| formula | space group | method | remark | total spin moment per formula unit [μB] |
|---|---|---|---|---|
| tetragonal Sr₃Fe₂O₄F₂ | I4/mmm, No. 139 | HSEsol | another spin order may be lower | 8.00 |
| rhombohedral Pr₃Th₄N₇ | R3, No. 146 | DFT (r2SCAN) | 4f moments left out | 0.00 |
| monoclinic CsCrAs₂S₇ | C2, No. 5 | DFT-PBEsol | not the ground state | 3.00 |
| orthorhombic iron oxychloride | Pmmn, No. 59 | DFT (LDA) | other calculations of this phase find no net moment | 3.92 |